compound & symmetry & method & result \\
\hline
AuI6InNa2 & R3 & r2SCAN+rVV10 & VBM-referenced center of mass of the occupied I 5p partial DOS -1.79 eV \\
Cl5FeTl & P-1 & r2SCAN+U+rVV10 & VBM-referenced center of mass of the occupied Cl 3p partial DOS -1.57 eV \\
CdNaSbTe3 & P21/m & r2SCAN+rVV10 & VBM-referenced center of mass of the occupied Te 5s partial DOS -10.59 eV; per-atom electron population of the occupied Te(5p) states 4.7; VBM-referenced center of mass of the occupied Te 5p partial DOS -1.98 eV \\
Cl8Cu2TcTl & P-1 & r2SCAN+U+rVV10 & VBM-referenced center of mass of the occupied Tc 4d partial DOS -3.36 eV; per-atom electron population of the occupied Cl(3p) states 5.4; VBM-referenced center of mass of the occupied Cl 3p partial DOS -2.99 eV \\
K2ZrI2Br4 & C2/m & r2SCAN+rVV10 & VBM-referenced center of mass of the occupied Br 4p partial DOS -1.75 eV \\
Ga4SrTe7 & Pmn21 & r2SCAN+rVV10 & VBM-referenced center of mass of the occupied Te 5p partial DOS -2.10 eV \\
RbTlCaCl4 & I4mm & r2SCAN+rVV10 & VBM-referenced center of mass of the occupied Cl 3p partial DOS -1.08 eV \\
BaIn2Sb4 & Pnma & r2SCAN+rVV10 & VBM-referenced center of mass of the occupied Sb 5s partial DOS -9.09 eV; per-atom electron population of the occupied Sb(5p) states 3.6; VBM-referenced center of mass of the occupied Sb 5p partial DOS -2.54 eV \\
AtLuTe & Pmmn & r2SCAN+rVV10 & VBM-referenced center of mass of the occupied Te 5p partial DOS -2.11 eV; per-atom electron population of the occupied At(6p) states 5.2; VBM-referenced center of mass of the occupied At 6p partial DOS -2.09 eV \\
Cu2KNbSe4 & Ama2 & r2SCAN+rVV10 & VBM-referenced center of mass of the occupied Se 4p partial DOS -2.90 eV \\
Br5Cs4In & I4 & r2SCAN+rVV10 & VBM-referenced center of mass of the occupied Br 4p partial DOS -1.73 eV \\
trigonal cesium bismuth bromide & - & r2SCAN+rVV10 & VBM-referenced center of mass of the occupied Br 4p partial DOS -1.58 eV \\
RbGeSbTe3 & P21/m & r2SCAN+rVV10 & VBM-referenced center of mass of the occupied Sb 5s partial DOS -8.53 eV; per-atom electron population of the occupied Sb(5p) states 2.6; per-atom electron population of the occupied Te(5s) states 1.8; VBM-referenced center of mass of the occupied Te 5s partial DOS -10.88 eV; per-atom electron population of the occupied Te(5p) states 4.4; VBM-referenced center of mass of the occupied Te 5p partial DOS -2.28 eV \\
Ba2MgAl2Sb4 & C2/m & r2SCAN+rVV10 & VBM-referenced center of mass of the occupied Sb 5p partial DOS -2.55 eV \\
CeK2Se4Sr & P2/m & r2SCAN+rVV10 & VBM-referenced center of mass of the occupied Se 4p partial DOS -1.17 eV \\
AgFrNpSe3 & Cmcm & r2SCAN+rVV10 & VBM-referenced center of mass of the occupied Se 4p partial DOS -1.91 eV \\
ScTe2Tl & P63/mmc & r2SCAN+rVV10 & VBM-referenced center of mass of the occupied Te 5s partial DOS -11.54 eV; per-atom electron population of the occupied Te(5p) states 4.6; VBM-referenced center of mass of the occupied Te 5p partial DOS -3.01 eV \\
CrSe4U & P2/m & r2SCAN+rVV10 & VBM-referenced center of mass of the occupied Se 4p partial DOS -2.09 eV \\
C20H16Br2Fe2 & P21/c & r2SCAN+rVV10 & VBM-referenced center of mass of the occupied Br 4p partial DOS -3.50 eV \\
ordered SnTe0.5Se0.5 & Pmc21 & r2SCAN+rVV10 & VBM-referenced center of mass of the occupied Te 5p partial DOS -2.72 eV; per-atom electron population of the occupied Se(4p) states 4.5; VBM-referenced center of mass of the occupied Se 4p partial DOS -2.97 eV \\
Cl6HgRb2U & P21/m & r2SCAN+rVV10 & VBM-referenced center of mass of the occupied U 5f partial DOS -0.96 eV; per-atom electron population of the occupied Cl(3p) states 5.4; VBM-referenced center of mass of the occupied Cl 3p partial DOS -3.31 eV \\
InTe & C2/m & r2SCAN+rVV10 & VBM-referenced center of mass of the occupied Te 5p partial DOS -2.42 eV \\
AuFrPuSe3 & Cmcm & r2SCAN+rVV10 & VBM-referenced center of mass of the occupied Se 4p partial DOS -2.45 eV \\
CdCs2HfTe4 & Fddd & r2SCAN+rVV10 & VBM-referenced center of mass of the occupied Te 5s partial DOS -10.13 eV; per-atom electron population of the occupied Te(5p) states 4.8; VBM-referenced center of mass of the occupied Te 5p partial DOS -1.44 eV \\